DFT results

Compound; Symmetry; Functional; Result
ordered Sr0.5Ca0.5O2H; C2/m; r2SCAN; "shear modulus μ 17 GPa; modulus of elasticity in tension 44 GPa"
Ca4Sr8Ba; I4/m; r2SCAN; "shear modulus μ 6.8 GPa; modulus of elasticity in tension 17.5 GPa; Poisson's ratio ν 0.28; ρ 2.42 g cm⁻³; bulk modulus (K) 13.5 GPa; A^U 5.5"
LuB4 (lutetium tetraboride); P4/mbm; r2SCAN+rVV10; "shear modulus μ 135 GPa; modulus of elasticity in tension 327 GPa"
InPdZr2; P4/mmm; r2SCAN; "shear modulus μ 43.3 GPa; modulus of elasticity in tension 115 GPa; Poisson's ratio ν 0.33; ρ 8.35 g cm⁻³; bulk modulus (K) 115 GPa; A^U 0.74"
La2RhPt; Amm2; r2SCAN; "shear modulus μ 21.6 GPa; modulus of elasticity in tension 59.7 GPa; Poisson's ratio ν 0.38; ρ 9.79 g cm⁻³; bulk modulus (K) 85.2 GPa; A^U 1.2"
C21H44LiN3Si2; P1; r2SCAN+rVV10; "shear modulus μ 4.9 GPa; modulus of elasticity in tension 12.4 GPa; Poisson's ratio ν 0.27; ρ 1.12 g cm⁻³; bulk modulus (K) 9.0 GPa; A^U 0.75"
Cr2AgO6; P-1; r2SCAN+U; "shear modulus μ 11.7 GPa; modulus of elasticity in tension 30.2 GPa; Poisson's ratio ν 0.29; ρ 3.80 g cm⁻³; bulk modulus (K) 22.3 GPa; A^U 1.3"
PrAuSn; P63/mmc; r2SCAN; "shear modulus μ 35.7 GPa; modulus of elasticity in tension 92.8 GPa; Poisson's ratio ν 0.30; ρ 9.71 g cm⁻³; bulk modulus (K) 72.4 GPa; A^U 0.34"